Simulation summary

1. AgZn$_{2}$BO$_{4}$ (I$\bar{4}$2m): HSE06 with spin-orbit coupling where it matters, at 300 K HSE06 electron DOS mass 0.33 m0